Simulation summary

Calculations on Ag2FeCuAs2O8 (P-4) with HSE06 hybrid DFT (remark: doubtful: it relaxed to a cell whose proportions differ from the given one's by over 8%) yield a cell volume (Z = 1) of 210.0 Å³.
Calculations on B2 C2 Cu1 In1 (#164) with PET-OMat-S (machine-learned potential) yield a cell volume of 63.41 Å³, a number of atoms in the cell of 6 and a volume per atom of 10.57 Å³.
Calculations on NaCl-type silver chloride with r²SCAN+D3(BJ) yield a cell volume of 166.6 Å³, a number of atoms in the cell of 8 and a volume per atom of 20.83 Å³.
Calculations on pyrite iron disulfide (#205) with PET-OMat (a learned potential that was trained on PBE), at its own relaxed structure and not DFT's yield a cell volume of 156.4 Å³ and a number of formula units Z of 4.
Calculations on Ge13 Pt4 Y3 (#9) with r2SCAN meta-GGA yield a cell volume of 1483 Å³, a number of formula units Z of 4 and a volume per atom of 18.54 Å³.
With r2SCAN meta-GGA, we obtain for LaBeB5 (P4mm) a cell volume of 77.35 Å³ and a number of atoms in the cell of 7.
With HSE06 hybrid DFT, we obtain for C3 Nb2 V2 (#12) a cell volume of 156.5 Å³, a number of formula units Z of 2 and a volume per atom of 11.18 Å³.
With DFT (PBE), we obtain for wakefieldite (yttrium orthovanadate) a cell volume of 326.4 Å³, a number of atoms in the cell of 24 and a volume per atom of 13.60 Å³.
With CHGNet 0.3.0 (machine-learned potential), we obtain for scheelite-type silver perrhenate (remark: doubtful: it relaxed to a cell whose proportions differ from the given one's by over 8%) a cell volume (24 atoms) of 377.6 Å³.
With PET-OMAD-S (machine-learned potential), we obtain for N4 Ru1 Ti1 W2 (#38) a cell volume (Z = 2) of 159.7 Å³.
Calculations on O5 P1 W1 (#15) with r²SCAN+U yield a cell volume of 345.5 Å³ and a number of atoms in the cell of 28.
Calculations on TaVPd2 (P4mm) with DFT (PBEsol) yield a cell volume (4 atoms) of 59.96 Å³.
Calculations on Bi1 Co2 Sn1 Ti1 V1 (#115) with r2SCAN meta-GGA yield a cell volume of 101.5 Å³ and a number of formula units Z of 1.
Calculations on KF (F-43m) with r2SCAN meta-GGA yield a cell volume (Z = 4) of 202.6 Å³.
With HSE06 hybrid DFT, we obtain for La2AgCu (Fm-3m) a cell volume of 429.6 Å³ and a number of formula units Z of 4.
Calculations on Co1 Fe1 N2 (#115) with r2SCAN meta-GGA yield a cell volume of 41.00 Å³ and a number of atoms in the cell of 4.
With r2SCAN meta-GGA, we obtain for Ge1 Mn5 Si2 (#38) a cell volume (Z = 4) of 417.9 Å³.
With r2SCAN meta-GGA, we obtain for HfZrC (Imma) a cell volume (24 atoms) of 406.8 Å³.
With rigid-ion Morse (force field), we obtain for tetragonal rutile tin dioxide a cell volume of 71.80 Å³, a number of formula units Z of 2 and a volume per atom of 11.97 Å³.
With PET-MAD-S 1.6+D3(BJ) (machine-learned potential), we obtain for Cd3SeTe2 (I-4m2) a cell volume of 389.1 Å³ and a number of formula units Z of 2.
With DFT (PBEsol), we obtain for SnV4Ge5 (Imm2) a cell volume of 342.0 Å³ and a number of formula units Z of 2.
With DFT (PBEsol), we obtain for Si2 Sn1 (#156) a cell volume of 147.1 Å³ and a number of formula units Z of 2.
With r²SCAN+rVV10, we obtain for monoclinic tantalum ditelluride (#12) a cell volume (Z = 6) of 480.6 Å³.
Calculations on Sr2 Y1 (#166) with DFT (PBEsol) yield a cell volume (hexagonal axes) of 377.6 Å³ and a number of formula units Z of 3.